DFT results

* AuCuF₅ (C2/c): r2SCAN+rVV10 me* 11.00 m_0
* Pd₃Mg₂O₈ (C2/m): r²SCAN me* 1.30 m_0
* Ta2Ir2AlSb (I-42d): r²SCAN me* 0.32 m_0
* MgCaSrPSb (Cmc2₁): PBEsol me* 0.29 m_0
* K4CdZnGe2 (C2/m): r²SCAN me* 0.63 m_0
* Ti₄Li₈O₁₁ (P1): r2SCAN+U me* 5.00 m_0
* Zn₃SSeTe (Imm2): r²SCAN me* 0.14 m_0
* CaAl4O7 (C2/c): r²SCAN me* 0.47 m_0
* C₄H₁₀N₂O₄ (Pccn), biaxially strained by +1% in the (010) plane: r2SCAN+D3(BJ) me* 2.94 m_0
* ZrK₂S₃ (Cmcm): r2SCAN+rVV10 me* 0.78 m_0
* BiK₂CsF₆ (R3): r2SCAN+rVV10 me* 1.15 m_0
* BaSrTe2O8 (R-3): r²SCAN me* 0.51 m_0